Simulation summary

CuGa3As2Se2 (P-4m2), O on As's site, in the growth that favours it most
functional: r2SCAN with HSE06 band edges
remark: further charges may be stable
formation energy with Fermi level at valence band top (charge -1): 2.99 eV

magnesium orthotellurate (Mg<sub>3</sub>TeO<sub>6</sub>) (R-3), antimony on the tellurium site (SbTe), 3a position (0, 0, 0), optimal growth conditions for forming this defect
functional: r2SCAN with HSE06 band edges
remark: further charges may be stable
formation energy with Fermi level at valence band top (charge +1): 2.04 eV
formation energy with Fermi level at valence band top (charge 0): 1.63 eV
formation energy with Fermi level at valence band top (charge -1): 3.14 eV

cubic zirconium oxide sulfide, fluorine on the sulfur site (FS), under the most favorable growth conditions for the defect
functional: r2SCAN with HSE06 band edges
formation energy with Fermi level at valence band top (charge +1): -1.73 eV
formation energy with Fermi level at valence band top (charge 0): 1.76 eV

orthorhombic zinc monoarsenide, oxygen on the arsenic site (OAs), under the most favorable growth conditions for the defect
functional: r2SCAN with HSE06 band edges
formation energy with Fermi level at valence band top (charge +1): 2.12 eV
formation energy with Fermi level at valence band top (charge -1): 2.66 eV

SnTe<sub>3</sub>O<sub>8</sub> (Ia-3), oxygen self-interstitial (O<sub>i</sub>), under the most favorable growth conditions for the defect
functional: r2SCAN with HSE06 band edges
formation energy with Fermi level at valence band top (charge +1): 0.91 eV
formation energy with Fermi level at valence band top (charge 0): 2.14 eV
formation energy with Fermi level at valence band top (charge -2): 7.02 eV

Na3SiSe4 (P21/c), O on Se's site, site 4e at 0.34 0.23 0.44, in the growth that favours it most
functional: r2SCAN+rVV10 with HSE06 band edges
remark: further charges may be stable
formation energy with Fermi level at valence band top (charge 0): 1.39 eV

forsterite (Mg2SiO4) (Pnma), Mn on Mg's site, site 4c at 0.22 0.25 0.49, in the growth that favours it most
functional: r2SCAN with HSE06 band edges
formation energy with Fermi level at valence band top (charge +1): -2.64 eV
formation energy with Fermi level at valence band top (charge 0): -0.03 eV
formation energy with Fermi level at valence band top (charge -1): 7.22 eV

BaPd(PO<sub>4</sub>)<sub>2</sub> (C2/m), oxygen monovacancy (VO), Wyckoff position 4i (0.32, 0, 0.88), chemical potentials set by the decomposition products
functional: r2SCAN with HSE06 band edges
remark: further charges may be stable
formation energy with Fermi level at valence band top (charge +2): -0.09 eV
formation energy with Fermi level at valence band top (charge +1): 0.92 eV
formation energy with Fermi level at valence band top (charge 0): 3.09 eV